Within r²SCAN, Ca2Pt4Zn3Ge [P-4m2] is found to have a permittivity at 633 nm (ε1) of -9.2 and a permittivity at 633 nm (ε2) of 15.
Within r²SCAN+rVV10, Sr2YbAsCl3 [P4/mmm, tetragonal] is found to have an energy above hull of 83 meV/atom, a cohesive energy of 4.19 eV/atom, a density of 4.22 g/cm³ and a formation energy with spin-orbit coupling of -2.303 eV/atom.
Within r²SCAN+rVV10 and r²SCAN, potassium trisulfide [Cmc21, orthorhombic] (remark: signs depend on the cell's orientation) is found to have a piezoelectric stress coefficient (e15) of 0.05 C/m², a piezoelectric stress coefficient (e24) of -0.04 C/m², a piezoelectric stress coefficient (e31) of 0.23 C/m², a piezoelectric stress coefficient (e32) of -0.01 C/m² and a piezoelectric stress coefficient (e33) of 0.02 C/m².
The 193Ir Mössbauer spectrum of TiRuIr2 [P4/mmm] was studied in r²SCAN, where its isomer shift against Ir metal (Ir) equals 1.09 mm/s.
Within r²SCAN, Y7Zr8OsN16 [P-1] is found to have a formation energy of -1.77 eV per atom.
Within PET-MAD-S 1.6 (machine-learned potential), Ge6SSe3Te2 [P3m1, trigonal] (+2% biaxial strain in the (0001) plane) is found to have an energy relative to the unstrained cell of 4.327 meV/atom and a mean in-plane stress, positive in tension of 1.432 GPa.
Ca2Ta2O7 (110) (Fd-3m) with an YB12 (110) (Fm-3m) overlayer was studied in r²SCAN+rVV10 with HSE06 band edges (remark: this method failed a lab check: a barrier's change between two metals on one substrate), where its electron barrier equals 0.996 eV and its hole barrier equals 2.72 eV.
Within r²SCAN+rVV10, an YB4 (100) (P4/mbm)/MoS2 (0001) (R3m) junction is found to have a shortest distance across of 1.91 Å and an interface dipole of -1.17 eV.